- Im-3m Na(100) on Pm-3m NdCd(100): r2SCAN+rVV10 work of separation 1.05 J/m², shortest distance across 3.04 Å, contact potential -1.35 eV
- film of BaAg₅(11-21) on Si₂N₂O(110): r2SCAN+rVV10 (remark: this method failed a lab check: work of separation) work of separation 1.78 J/m²
- Fm-3m Pt(111) on P-4m2 InGaAs2(100) [zincblende (110)]: r2SCAN+rVV10 (remark: this method failed a lab check: work of separation) work of separation 2.42 J/m²
- film of PdSb₂(100) on LaOBr(001): r2SCAN+rVV10 (remark: this method failed a lab check: work of separation) work of separation 0.23 J/m²
- film of V₂C(010) on GeSe(100): r2SCAN+rVV10 (remark: this method failed a lab check: work of separation) work of separation 2.30 J/m²
- film of δ-NbN(100) on K₂UO₄(001): r2SCAN+rVV10 (remark: this method failed a lab check: work of separation) work of separation 0.787 J/m²
- film of Cu₂GeTe₃(010) on trigonal La₂O₃(0001): r2SCAN+rVV10 (remark: this method failed a lab check: work of separation) work of separation 0.491 J/m²
- R-3m RbLaS2(10-11) on I-42d CuGaSe2(110): r2SCAN+rVV10 work of separation 0.452 J/m², shortest distance across 2.28 Å, interface dipole -1.69 eV
- film of cubic GaN(110) on Ge(110): r2SCAN+rVV10 work of separation 1.81 J/m², shortest distance across 1.94 Å, interface dipole -0.491 eV
- Cmcm BaZnOS(010) on P63mc InN(11-20): r2SCAN+rVV10 work of separation 0.84 J/m², shortest distance across 2.65 Å, interface dipole -0.29 eV
- film of Bi₂TeO₆(010) on monoclinic BiVO₄(010): r2SCAN+rVV10 work of separation 1.51 J/m², shortest distance across 2.34 Å, interface dipole -0.506 eV
- Rh(111) on PtCoO2(11−20) (delafossite structure): r2SCAN+rVV10 work of separation 2.80 J/m², work of adhesion (at most twice the metal's surface energy) 2.80 J/m², contact angle 87 degrees, spacing 2.06 Å
- film of CaO₂H₂(0001) on Cs₂O(0001): r2SCAN+rVV10 work of separation 0.179 J/m², shortest distance across 2.73 Å, interface dipole -0.0627 eV
- Mo₂N(001) covered by Os(0001): r2SCAN+rVV10 work of separation 4.27 J/m², work of adhesion (at most twice the metal's surface energy) 4.27 J/m², contact angle 80 degrees, spacing 2.20 Å
- film of WN(10-10) on Co₂MnSn(100): r2SCAN+rVV10 work of separation 4.00 J/m², shortest distance across 2.06 Å, contact potential 0.80 eV
- film of ZnGa₂Te₄(100) on cubic GeTe(100): r2SCAN+rVV10 work of separation 0.300 J/m², shortest distance across 2.67 Å, interface dipole 0.950 eV